{"formula": "Bi₂Cu₂O₂SSe", "sg": "P4mm", "xc": "r2SCAN+D3(BJ)", "unit cell volume (Z = 1) [Å³]": 131.0, "volume per atom [Å³]": 16.37}
{"formula": "MnP-type palladium monogermanide", "sg": "Pnma", "xc": "DFT (PBE)", "unit cell volume (8 atoms) [Å³]": 132.9}
{"formula": "beryllium oxide", "sg": "Pnma", "xc": "r2SCAN+rVV10", "unit cell volume [Å³]": 112.6, "number of formula units Z": 8}
{"formula": "MgCdZn2O4", "sg": "P2/m", "xc": "SevenNet-l3i5 (machine-learned potential)", "unit cell volume (8 atoms) [Å³]": 87.95}
{"formula": "BaGaSb₃Sn", "sg": "P2₁/m", "xc": "DFT (PBEsol)", "unit cell volume [Å³]": 378.9, "number of atoms in the cell": 12}
{"formula": "AgCuRu", "sg": "P3m1", "xc": "PET-OMat-S (machine-learned potential)", "unit cell volume (Z = 1) [Å³]": 43.39}
{"formula": "ScNbO4", "sg": "I41/a", "xc": "r2SCAN meta-GGA", "unit cell volume [Å³]": 263.3, "number of atoms in the cell": 24, "volume per atom [Å³]": 10.97}
{"formula": "BeMnO₂", "sg": "I4̄2d", "xc": "HSE06 hybrid DFT", "remark": "not the ground state", "unit cell volume (Z = 4) [Å³]": 153.7}
{"formula": "Pb₃SSe₂", "sg": "Immm", "xc": "r2SCAN+rVV10", "unit cell volume [Å³]": 336.4, "number of formula units Z": 2}
{"formula": "La3AuZn2", "sg": "P4/mmm", "xc": "DFT (PBEsol)", "unit cell volume (6 atoms) [Å³]": 151.9}
{"formula": "lead bismuth niobate", "sg": "Cmc2₁", "xc": "HSE06 hybrid DFT", "unit cell volume [Å³]": 795.8, "number of atoms in the cell": 56, "volume per atom [Å³]": 14.21}
{"formula": "CuIn₄Ni", "sg": "P4/mmm", "xc": "PET-OMat-S (machine-learned potential)", "unit cell volume (Z = 1) [Å³]": 124.7}
{"formula": "palladseite (Pd₁₇Se₁₅)", "xc": "r2SCAN meta-GGA", "unit cell volume (64 atoms) [Å³]": 1224}
{"formula": "Sc5Si4", "sg": "Pnma", "xc": "r2SCAN meta-GGA", "unit cell volume [Å³]": 682.6, "number of formula units Z": 4}
{"formula": "Co₂MnTi₈W", "sg": "C2/m", "xc": "DFT (PBEsol)", "unit cell volume [Å³]": 343.4, "number of atoms in the cell": 24}
{"formula": "O₆Ra₂Sc₂Sr", "sg": "I4/mmm", "xc": "r2SCAN meta-GGA", "unit cell volume [Å³]": 365.0, "number of formula units Z": 2}
{"formula": "Al₃₃Au₁₀Ga₂N₃₅", "sg": "P3m1", "xc": "r2SCAN meta-GGA", "unit cell volume [Å³]": 915.2, "number of formula units Z": 1}
{"formula": "CaHfO₈Ta₂", "sg": "P2", "xc": "DFT (PBE)", "unit cell volume [Å³]": 152.4, "number of atoms in the cell": 12, "volume per atom [Å³]": 12.70}
{"formula": "Cl₃O₆Pr₃W", "sg": "P6₃/m", "xc": "r2SCAN meta-GGA", "unit cell volume [Å³]": 410.3, "number of atoms in the cell": 26, "volume per atom [Å³]": 15.78}
{"formula": "HgIn4Te3", "sg": "P2/c", "xc": "HSEsol", "unit cell volume (16 atoms) [Å³]": 458.6}
{"formula": "Ni₂Te₃Ti", "sg": "P2₁/m", "xc": "rev-vdW-DF2", "unit cell volume [Å³]": 266.9, "number of formula units Z": 2}
{"formula": "AlTa", "sg": "P4/mmm", "xc": "DFT (PBEsol)", "unit cell volume [Å³]": 32.74, "number of formula units Z": 1, "volume per atom [Å³]": 16.37}
{"formula": "MnPtFe4", "sg": "Cmmm", "xc": "HSE06 hybrid DFT", "unit cell volume (12 atoms) [Å³]": 163.5}
{"formula": "bct Sn", "sg": "I4/mmm", "xc": "GFN1-xTB (tight binding)", "remark": "doubtful: it relaxed to a cell whose proportions differ from the given one's by over 8%", "unit cell volume (2 atoms) [Å³]": 39.57}
{"formula": "HfPtS₄", "sg": "C2/m", "xc": "PBE+D3(BJ)", "unit cell volume (Z = 2) [Å³]": 240.8}
{"formula": "O₆Pb₂TaTi", "sg": "P4/mmm", "xc": "SevenNet-l3i5 (machine-learned potential)", "unit cell volume [Å³]": 132.4, "number of atoms in the cell": 10}
{"formula": "WMo", "sg": "Amm2", "xc": "DFT (PBEsol)", "unit cell volume [Å³]": 186.1, "number of atoms in the cell": 12}
{"formula": "rhombohedral barium cerate", "sg": "R3̄c", "xc": "DFT (PBEsol)", "unit cell volume (hexagonal axes, 30 atoms) [Å³]": 503.0}
{"formula": "HfZrOs2", "sg": "Fm-3m", "xc": "r2SCAN meta-GGA", "unit cell volume [Å³]": 276.8, "number of atoms in the cell": 16}
{"formula": "AsFeP", "sg": "P2/m", "xc": "SCAN+rVV10", "unit cell volume (Z = 2) [Å³]": 80.96}
{"formula": "MgO", "sg": "Fm-3m", "xc": "revPBE+D3(BJ)", "unit cell volume (Z = 4) [Å³]": 73.98}
{"formula": "AsKSn", "sg": "P6₃mc", "xc": "rev-vdW-DF2", "unit cell volume [Å³]": 194.5, "number of formula units Z": 2}